{"compound": "Ba2S3", "space_group": "I41md", "method": "PBE", "unit cell volume [Å³]": 600.0, "number of atoms in the cell": 20}
{"compound": "K3RbCs4Br8", "space_group": "R-3m", "method": "r2SCAN+rVV10", "unit cell volume (hexagonal axes) [Å³]": 1985, "number of formula units Z": 3}